crystal; symmetry; theory; result
MoNbAs3; C2/m; r2SCAN; "conventional cell volume 370.0 Å³; number of atoms in the cell 20"
Al3Ga2N4As; R3m; PBEsol; "conventional cell volume (hexagonal axes, 30 atoms) 385.3 Å³; volume per atom 12.84 Å³"